Simulation summary

## gadolinium orthoferrite perovskite
r2SCAN+U, under hydrostatic pressure results
bulk modulus: 191 GPa
measured: bulk modulus = 182 GPa (GdFeO3-type perovskite, isothermal, from high-pressure compression)

## Pu3AgRb4O12 (No. 87)
r2SCAN+U results
energy above hull: 3 meV/atom
density: 7.07 g/cm³

## LuAlO3 (LuAP) (No. 74), n-type carriers
HSE06 + SOC results
Seebeck coefficient at 300 K (doping 1e+18 per cm³): -440 μV/K
Seebeck coefficient at 300 K (doping 1e+19 per cm³): -246 μV/K
Seebeck coefficient at 300 K (doping 1e+20 per cm³): -88 μV/K
Seebeck coefficient at 300 K (doping 1e+21 per cm³): -22 μV/K

## antifluorite lithium telluride, (001)-plane biaxial strain: -0.5%
r2SCAN+D3(BJ) results
energy relative to the unstrained cell: 0.199 meV/atom
mean in-plane stress, positive in tension: -0.287 GPa

## Ru3Bi7O18 (No. 8)
r²SCAN results
hole mass (along b): 0.65 m_e
hole mass (along c): 0.94 m_e
hole mass (normal to the bc plane): 17 m_e

## Ga3InPd4Sr2 (No. 115)
r²SCAN results
unscreened plasma energy of free electrons: 5.04 eV
least unscreened plasma energy over polarisations: 3.97 eV
lowest plasmon: 11.45 eV
plasmonic quality −ε1/ε2 at 633 nm: 1.4
sunlight absorbed by an opaque piece: 27 %
daylight through a 10 nm film: 42 %

## Sn3S (Pmm2), +3% biaxial strain in the (001) plane, other dimensions held
GGA-PBEsol results
energy relative to the unstrained cell: 17.85 meV/atom
mean in-plane stress, positive in tension: 3.409 GPa

## Al3BP3As (No. 25)
AFQMC results
cohesive energy: 4.272 eV/atom